compound, space group, method, result, measured
Ac₃S₈Tl₃U, R3̄m, r2SCAN+rVV10, energy above hull 99 meV/atom; cohesive energy 4.99 eV/atom; density 6.20 g/cm³; formation energy with spin-orbit coupling -1.676 eV/atom, -
NiScAlO4, Imma, r2SCAN+U, energy above hull 55 meV/atom; density 4.43 g/cm³, -
HRb₃Te, Pm3̄m, r2SCAN+rVV10, energy above hull 0.0 meV/atom; cohesive energy 2.33 eV/atom; density 3.75 g/cm³; formation energy with spin-orbit coupling -0.858 eV/atom, -
AgCl₆MoNa, P3̄1c, r2SCAN+U, energy above hull 33 meV/atom; density 3.33 g/cm³, -
C₂₂H₁₆Cl₂N₆O₄, P1̄, r2SCAN+rVV10, energy above hull 348 meV/atom; cohesive energy 5.09 eV/atom; density 1.58 g/cm³, -
CoP₂, P2₁/c, DFT-r2SCAN, energy above hull 0.0 meV/atom; cohesive energy 4.35 eV/atom; density 5.17 g/cm³, "density = 5.08 g/cm³ (monoclinic, 300 K)"
BiO₄Y, C2/c, DFT-r2SCAN, energy above hull 0.0 meV/atom; cohesive energy 5.16 eV/atom; density 7.59 g/cm³; formation energy with spin-orbit coupling -2.129 eV/atom, -
BaNb2O6, P-31m, DFT-r2SCAN, energy above hull 16 meV/atom; cohesive energy 6.65 eV/atom; density 4.95 g/cm³, BaNb2O6 (orthorhombic): density = 5.44 g/cm³ (298 K)
F₂ILiO₂, Cmcm, DFT-r2SCAN, energy above hull 0.0 meV/atom; cohesive energy 3.22 eV/atom; density 4.26 g/cm³; formation energy with spin-orbit coupling -1.500 eV/atom, -
BaCoO₅Yb₂, Pnma, r2SCAN+U, energy above hull 0.0 meV/atom; density 8.59 g/cm³; formation energy with spin-orbit coupling -2.944 eV/atom, -
K2UI2Cl4, C2/m, r2SCAN+U, energy above hull 9 meV/atom; density 3.51 g/cm³, -
Ba₂Se₅Si, Cm, r2SCAN+rVV10, energy above hull 88 meV/atom; cohesive energy 4.26 eV/atom; density 4.78 g/cm³, -
ordered AgGaSe₀.₅S₁.₅, C2, DFT-r2SCAN, energy above hull 3 meV/atom; cohesive energy 3.46 eV/atom; density 4.94 g/cm³, -
CaBr₂·2H₂O, C2/m, r2SCAN+rVV10, energy above hull 11 meV/atom; cohesive energy 3.75 eV/atom; density 2.66 g/cm³, -
NbS₄SrTl, P2₁/m, r2SCAN+rVV10, energy above hull 27 meV/atom; cohesive energy 4.68 eV/atom; density 4.36 g/cm³; formation energy with spin-orbit coupling -1.319 eV/atom, -
C₂₀H₁₈N₄NiO₆, P1̄, r2SCAN+rVV10, energy above hull 189 meV/atom; cohesive energy 5.13 eV/atom; density 1.80 g/cm³, -
LiTl4Ni4O12, P1, r2SCAN+U, energy above hull 128 meV/atom; density 9.17 g/cm³; formation energy with spin-orbit coupling -0.917 eV/atom, -
C₁₄H₁₂BrN₅O₂, P1̄, r2SCAN+rVV10, energy above hull 229 meV/atom; cohesive energy 5.06 eV/atom; density 1.75 g/cm³, -
MgSe₃Th, Cmcm, DFT-r2SCAN, energy above hull 10 meV/atom; cohesive energy 4.86 eV/atom; density 6.68 g/cm³; formation energy with spin-orbit coupling -1.808 eV/atom, -
PbFCl-type BrEuF, P4/nmm, DFT-r2SCAN, energy above hull 0.0 meV/atom; cohesive energy 4.75 eV/atom; density 6.45 g/cm³, -
CrNa₂O₄Rb, I4̄2m, r2SCAN+U, energy above hull 6 meV/atom; density 3.31 g/cm³, -
KO₆PaTe, P3̄1c, DFT-r2SCAN, energy above hull 79 meV/atom; cohesive energy 5.22 eV/atom; density 5.26 g/cm³; formation energy with spin-orbit coupling -2.272 eV/atom, -
Li₂MnO₈RaV₂, P3̄, r2SCAN+U, energy above hull 1 meV/atom; density 4.89 g/cm³; formation energy with spin-orbit coupling -2.607 eV/atom, -
As₂CeCu, P4/nmm, DFT-r2SCAN, energy above hull 0.0 meV/atom; cohesive energy 4.36 eV/atom; density 7.37 g/cm³, -
Cm₂ReO₅, I4/m, DFT-r2SCAN, energy above hull 7 meV/atom; cohesive energy 6.56 eV/atom; density 11.15 g/cm³; net moment 0.00 μB per formula unit; formation energy with spin-orbit coupling -2.863 eV/atom, -
Cs3BaCa2I9, P-3m1, r2SCAN+rVV10, energy above hull 68 meV/atom; cohesive energy 3.31 eV/atom; density 3.90 g/cm³; formation energy with spin-orbit coupling -1.819 eV/atom, -
NNa₃O₄, Pbca, DFT-r2SCAN, energy above hull 0.0 meV/atom; cohesive energy 3.57 eV/atom; density 2.64 g/cm³, -
LaPdSb, F4̄3m, r2SCAN+rVV10, energy above hull 32 meV/atom; cohesive energy 5.06 eV/atom; density 7.76 g/cm³; formation energy with spin-orbit coupling -1.230 eV/atom, -
BrCr₂FO₂, Pmm2, r2SCAN+U+rVV10, energy above hull 83 meV/atom; density 4.61 g/cm³, -
CaCuP2O7, P-1, DFT-r2SCAN, energy above hull 12 meV/atom; cohesive energy 5.37 eV/atom; density 3.62 g/cm³, -
Cs₃F₈U, P6₃mc, r2SCAN+U, energy above hull 0.0 meV/atom; density 5.12 g/cm³, -
C14H12Br2S3, P21212, r2SCAN+rVV10, energy above hull 143 meV/atom; cohesive energy 4.78 eV/atom; density 1.90 g/cm³, -